Calculated properties

PBEsol gives In$_{2}$PSb (C2) a ΔH$_{f}$ of -0.11 eV atom⁻¹.